According to r2SCAN, harmonic, Tc5Si3 (space group I4/mcm, tetragonal) has an ω_upper/ω_lower of the lowest phonon gap (r2SCAN, 1 if none) of 1, a ZPVE (r²SCAN) of 42.8 meV/atom and a harmonic vibrational entropy at 298 K from r2SCAN of 216.0 J/(mol K).